DFT results

When La3Ta2N5Se2 (space group #139) is calculated with r²SCAN, the 2p-projected electron count per N site in the occupied bands is 4.1, the band center ε_2p − E_VBM of occupied N states is -2.98 eV, the 4p-projected electron count per Se site in the occupied bands is 4.6 and the band center ε_4p − E_VBM of occupied Se states is -1.97 eV.